First-principles data

According to a calculation of effective masses (r2SCAN on HSE06's structure, without spin-orbit coupling), Ba2Ge3SiO10 (P2_1) (remark: or more) has a hole effective mass in the heaviest direction of 50 mₑ.
According to r2SCAN meta-GGA, LiZnBeAlS4 (Pc) has a hole effective mass in the heaviest direction of 1.99 mₑ and a vertical energy spacing from the valence band edge to the next band below of 0.03 eV.